According to r²SCAN, Na₄CrNp₃N₈ (C2/m, monoclinic) has an E_f of -0.9 eV per atom.

According to HSE06, BaGeSiO5 (P21/c) has an E_f of -2.6 eV per atom.